{"compound": "A15 Mo3Pt", "space_group": "Pm-3n, no. 223", "method": "DFT (PBEsol)", "unit cell volume (Z = 2) [Å³]": 121.8}
{"compound": "La2MnAlO6", "space_group": "R-3", "method": "DFT (PBE)", "unit cell volume (hexagonal axes) [Å³]": 351.7, "number of atoms in the cell": 30}
{"compound": "Ni2IrGe", "space_group": "P4/mmm", "method": "r2SCAN meta-GGA", "unit cell volume [Å³]": 49.12, "number of formula units Z": 1, "volume per atom [Å³]": 12.28}
{"compound": "TiMn2O6", "space_group": "P-31m", "method": "DFT (PBEsol)", "remark": "not the ground state", "unit cell volume [Å³]": 84.61, "number of atoms in the cell": 9}
{"compound": "CsKP3", "space_group": "Fmmm, no. 69", "method": "DFT (PBE)", "unit cell volume [Å³]": 1305, "number of formula units Z": 8, "volume per atom [Å³]": 32.63}
{"compound": "wurtzite MgSe", "space_group": "P63mc, no. 186", "method": "r2SCAN meta-GGA", "unit cell volume [Å³]": 104.8, "number of atoms in the cell": 4}
{"compound": "Y4SiPTeSe", "space_group": "P2/m, no. 10", "method": "SevenNet-0 (machine-learned potential)", "unit cell volume [Å³]": 205.7, "number of atoms in the cell": 8}
{"compound": "ZrSi3C2Ge2", "space_group": "P3m1, no. 156", "method": "DFT-LDA", "unit cell volume [Å³]": 234.6, "number of atoms in the cell": 16}
{"compound": "Ag2ZnBr4", "space_group": "Fd-3m, no. 227", "method": "r2SCAN meta-GGA", "unit cell volume (Z = 8) [Å³]": 1488}
{"compound": "Ca3Cu4Zn4", "space_group": "I-43m, no. 217", "method": "r2SCAN meta-GGA", "unit cell volume [Å³]": 416.5, "number of atoms in the cell": 22}
{"compound": "LiBaN", "space_group": "P63/mmc", "method": "r2SCAN meta-GGA", "unit cell volume (Z = 2) [Å³]": 102.2}
{"compound": "Mg3Zn5O8", "space_group": "Pm", "method": "rigid-ion Morse (force field)", "unit cell volume [Å³]": 188.7, "number of formula units Z": 1}
{"compound": "AgCd2InS4", "space_group": "I-42m", "method": "HSE06 hybrid DFT", "unit cell volume (16 atoms) [Å³]": 402.4}
{"compound": "MgAg2SnS4", "space_group": "I-4", "method": "DFT (PBEsol)", "unit cell volume [Å³]": 371.1, "number of formula units Z": 2}
{"compound": "NaY11Zr3TcO24", "space_group": "P1, no. 1", "method": "r2SCAN meta-GGA", "unit cell volume [Å³]": 574.4, "number of formula units Z": 1}
{"compound": "PdAg", "space_group": "P-6m2, no. 187", "method": "TPSS", "unit cell volume (Z = 1) [Å³]": 31.75, "volume per atom [Å³]": 15.87}